Compound  Symmetry  Case  Method  Median mean free path of heat-carrying phonons [nm]  Median group speed of heat-conducting phonon modes [km s⁻¹]  Median phonon lifetime (heat-carrying modes) [ps]
copper divanadate (Cu2V2O7)  P-1  T = 300 K  r2SCAN  22  2.7  7.3
ZnAl2Se3S  P1  T = 600 K  r2SCAN  68  2.6  24
InGaAlSb3  Imm2  T = 600 K  r²SCAN+rVV10  110  2.1  48
Mg2Al2Se5  P-3m1  T = 300 K  r²SCAN+rVV10  29  2.3  12
K2SbB3O8  P21/c  T = 600 K  r2SCAN  2.4  2.3  1.1
MgCo2V2O8  C2/m  T = 300 K  r²SCAN+U  35  3.6  8.8
BaPd2S4  P21/m  T = 600 K  r2SCAN  13  2.0  6.2
MnIn2Cr2S6  C2/m  T = 300 K  r2SCAN  23  2.5  7.7
palmierite-type tribasic barium phosphate  -  T = 300 K  r2SCAN  15  2.5  6.1
SrSiF  R-3m  T = 300 K  r2SCAN  39  2.8  15
HgAl2Te4  I-4  at 300 K  r²SCAN+rVV10  82  1.6  44
chalcopyrite AgAlS2  I-42d  at 300 K  r2SCAN  7.6  1.6  5.5
CdSbP  C2  T = 600 K  r²SCAN+rVV10  27  1.9  12
Sr3LaMn2W2O12  P1  T = 600 K  r²SCAN+U  16  2.8  4.7
CsCuO2  Cmcm  T = 300 K  r2SCAN  8.0  4.2  1.7
orthorhombic perovskite NdRhO3  -  T = 600 K  r2SCAN  12  2.8  4.4
Pr2Te4O11  C2/c  at 600 K  r2SCAN  12  2.2  4.8
SiAs4Se8  F-43m  T = 300 K  r²SCAN+rVV10  15  1.5  8.3
Cu2HgSnSeS3  Cm  T = 300 K  r2SCAN  78  1.8  36
Mg2Ta2VO8  C2/c  T = 600 K  r²SCAN+U  20  2.8  6.8
delafossite LaCuO2  R-3m  at 600 K  r2SCAN  65  2.9  19
Ni2TiO4  Fd-3m  at 600 K  r²SCAN+U  51  3.7  11
CaSiTeO6  P312  T = 300 K  r2SCAN  47  3.8  11
ScSe2  C2/m  at 300 K  r2SCAN  30  2.2  14